Calculated properties

SevenNet-l3i5 (machine-learned potential) predicts that NiSn₄ (P3₁21) has a volume of the conventional unit cell (Z = 3) of 349.3 Å³ and a volume per atom of 23.29 Å³.

DFT (r2SCAN) predicts that AuGaS₂ (R-3m) has a volume of the conventional unit cell (hexagonal axes) of 242.0 Å³ and a number of atoms in the cell of 12.

SevenNet-l3i5 (machine-learned potential) predicts that MgBeCu₂F₈ (P-1) has a volume of the conventional unit cell (Z = 1) of 127.7 Å³.

r2SCAN+rVV10 predicts that NbPt2 (Immm) has a volume of the conventional unit cell (Z = 2) of 94.02 Å³.

r2SCAN+U predicts that SrMn₃O₄ (P4/mmm) has a volume of the conventional unit cell of 117.4 Å³ and a number of formula units Z of 1.

DFT-PBEsol predicts that Cu₃TaTeSe₃ (R3m) has a volume of the conventional unit cell (hexagonal axes) of 546.7 Å³ and a number of formula units Z of 3.

DFT (r2SCAN) gives Sc₃RhGa₂AlSn₂ (Amm2) a volume of the conventional unit cell of 349.0 Å³, a number of atoms in the cell of 18 and a volume per atom of 19.39 Å³.

DFT-PBEsol gives FeCo₄Pd₃Pt₃Cu (Pm) a volume of the conventional unit cell (Z = 1) of 155.8 Å³.

PET-OMAD-S (machine-learned potential) gives Na3As-type trisodium phosphide a volume of the conventional unit cell of 185.4 Å³, a number of atoms in the cell of 8 and a volume per atom of 23.18 Å³.

HSE06+D3(BJ) predicts that LaY₂F₃At₆ (Cm) has a volume of the conventional unit cell (Z = 2) of 697.4 Å³ and a volume per atom of 29.06 Å³.

DFT-PBE gives CsScPBr (R3m) a volume of the conventional unit cell (hexagonal axes) of 363.7 Å³ and a number of atoms in the cell of 12.

SG4 predicts that PbGe3Se2Te2 (Cm) has a volume of the conventional unit cell of 402.5 Å³ and a number of atoms in the cell of 16.

DFT (r2SCAN) predicts that Co₃NiSb₄ (P-3m1) has a volume of the conventional unit cell of 134.3 Å³, a number of atoms in the cell of 8 and a volume per atom of 16.79 Å³.

DFT (r2SCAN) predicts that dipalladium silicide (Fm-3m) has a volume of the conventional unit cell (Z = 4) of 183.8 Å³.

PET-OMat-S (machine-learned potential) gives Cu2GeTe3 (Imm2) a volume of the conventional unit cell of 330.4 Å³ and a number of atoms in the cell of 12.

PET-OMATPES (a learned potential that was trained on r2SCAN), at its own relaxed structure and not DFT's predicts that β-iron monoboride (Pnma) has a volume of the conventional unit cell (Z = 4) of 65.12 Å³.

vdW-DF2 predicts that Y₂ScAlO₆ (C2/m) has a volume of the conventional unit cell of 240.6 Å³, a number of atoms in the cell of 20 and a volume per atom of 12.03 Å³.

DFT (r2SCAN) gives VMn₂Ir₃Au₂ (Pmma) a volume of the conventional unit cell (Z = 2) of 238.4 Å³ and a volume per atom of 14.90 Å³.

DFT-PBEsol gives MoRu₄Al₃ (P4/mmm) a volume of the conventional unit cell of 108.0 Å³ and a number of atoms in the cell of 8.

hybrid DFT (HSE06) predicts that TiWGe₂Si₂ (F222) has a volume of the conventional unit cell (Z = 4) of 348.0 Å³.

MACE-MPA-0 (machine-learned potential) gives Mg4SeTe3 (I-42m) a volume of the conventional unit cell of 514.8 Å³ and a number of formula units Z of 2.

DFT (r2SCAN) gives NbWTa₂Si₄ (Pmm2) a volume of the conventional unit cell of 125.6 Å³ and a number of formula units Z of 1.

DFT (r2SCAN) gives aluminum(III) oxide (C2/c) a volume of the conventional unit cell of 744.0 Å³ and a number of atoms in the cell of 80.

PET-MAD-S 1.6 (machine-learned potential) predicts that AuZn₈ (I4/mmm) has a volume of the conventional unit cell (18 atoms) of 262.3 Å³.

hybrid DFT (HSE06) predicts that TeSO₄ (Cc) has a volume of the conventional unit cell of 374.2 Å³ and a number of atoms in the cell of 24.

DFT (LDA) gives In4Sb3Se (I-42m) a volume of the conventional unit cell of 536.2 Å³ and a number of atoms in the cell of 16.

DFT-PBE predicts that Ba₂SrHfTi₂O₉ (P3m1) has a volume of the conventional unit cell of 200.3 Å³ and a number of atoms in the cell of 15.

r2SCAN+rVV10 gives MgSnZn₂O₄ (Pmm2) a volume of the conventional unit cell of 109.1 Å³ and a number of formula units Z of 1.

DFT (r2SCAN) predicts that CsKWO₄ (Cmcm) has a volume of the conventional unit cell (Z = 4) of 613.2 Å³ and a volume per atom of 21.90 Å³.

DFT (r2SCAN) predicts that ordered Mg₀.₅Zn₀.₅S (I-42d) has a volume of the conventional unit cell of 337.6 Å³ and a number of atoms in the cell of 16.

WC gives cadmium tin nitride (I-42d) a volume of the conventional unit cell (Z = 4) of 252.9 Å³.

r2SCANh+SOC predicts that NaSrZnAs (Imm2) has a volume of the conventional unit cell (8 atoms) of 201.4 Å³.